Computed values

Compound, Space group, Theory, G0W0 Fermi surface complexity factor for electrons, G0W0 electron effective mass along the lightest direction [m_e], Electron effective mass m* from one-shot GW along the axis of largest mass [m_e], Assured Fermi surface complexity factor for electrons from G0W0, Assured electron DOS mass m_de from one-shot GW [m_e]
HfSnS3, #62, G₀W₀@r²SCAN, 3.3, 0.24, 3.74, 3.3, 1.41